First-principles data

A Re-for-Si substitution in non-crystalline Si2N2O was studied in hybrid DFT (HSE06) (remark: this method failed its lab check in oxides; a learned potential made the glass), where its standard deviation over sites of the transition level above valence band (+2/+1) equals 0.32 eV, its standard deviation over sites of the transition level above valence band (+1/0) equals 0.57 eV and its standard deviation over sites of the transition level above valence band (0/-1) equals 0.57 eV.